## Ba₃YPt₂O₉ (P3̄m1)
r²SCAN results
total spin moment per formula unit: 1.00 μB

## Ruddlesden–Popper antiperovskite Li₇O₂Br₃
r²SCAN results
total magnetic moment per formula unit: 0.00 μB

## LiMgCo₂P₂ (P3̄m1)
GGA-PBE results
total magnetic moment: 0.00 μB per formula unit

## RuCo₂GeSi₂ (P4mm)
HISS results
remark: another spin order may be lower
net magnetic moment: 1.99 μB per formula unit

## Zr3B2N2 (R-3m)
r²SCAN results
net magnetic moment: 0.00 μB/formula unit

## MgPb₂H (P4/nmm)
r²SCAN results
magnetic moment: 0.00 μB/formula unit

## BaCuUS4 (P21/m)
r²SCAN results
net magnetic moment: 0.00 μB per formula unit

## PbMn2Cl6 (P-31m)
vdW-DF2 results
remark: other calculations of this phase find no net moment
net magnetic moment: 10.00 μB per formula unit

## MnFe₂IrO₆ (R3̄)
r2SCAN+U results
M_tot per f.u.: 4.0 μB

## Ba4Ir3NbO12 (R-3m)
r²SCAN results
total magnetic moment: 0.00 μB per formula unit

## InTaOBr4 (C2)
HSE06+D3 results
total spin moment: 0.00 μB/formula unit

## VZrPt₂S₈ (P3m1)
DFT-LDA results
remark: another spin order may be lower
total spin moment: 1.07 μB/formula unit